Within r²SCAN, a (110)-oriented orthorhombic IrFeZr surface [Imma, #74] is found to have a surface energy σ of 2.45 J/m².

Within PBEsol, a (100)-oriented tetragonal CuMgBa surface [P4/nmm, #129] (film 6.5 angstroms in thickness) is found to have a surface energy σ of 0.68 J/m².

a (01-11)-oriented trigonal HfZnN2 surface [P3m1, #156] was studied in r²SCAN, where its surface energy σ equals 1.47 J/m².

a (001)-oriented tetragonal Cd3AuSc4 surface [P4/mmm, #123] was studied in r²SCAN, where its surface energy σ equals 1.28 J/m².

a (301)-oriented orthorhombic TiB surface [Pnma, #62] was studied in r²SCAN, where its surface energy σ equals 3.27 J/m².

Within r²SCAN, a (10-14)-oriented rhombohedral W2O7 surface [R3, #146] is found to have a surface energy σ of 0.52 J/m².

Within r²SCAN, a (0001)-oriented hexagonal Ni2Si surface (spin polarization neglected) is found to have a surface energy σ of 1.93 J/m².

Within r²SCAN, the (001) surface of Li2La2Ti3O10 [I4/mmm] (ending in half a plane of Li over O) is found to have a surface energy σ of 0.91 J/m².

a (100)-oriented β-Mn-type Al2Mo3C surface (Mo-terminated, with Al beneath) was studied in r²SCAN, where its surface energy σ equals 2.50 J/m².

Within r2SCAN+rVV10, a (103)-oriented tetragonal Hg2GeSiAs4 surface [I-4, #82] is found to have a surface energy σ of 0.69 J/m².

The (0001) surface of Pu2TaRh9 [P-3m1] (6.8 Å film) was studied in PET-OMat-S (machine-learned potential), where its surface energy σ equals 1.58 J/m².

Within r2SCAN+rVV10, a (001)-oriented monoclinic Sc8As4Se3 surface [C2/m, #12] is found to have a surface energy σ of 0.81 J/m².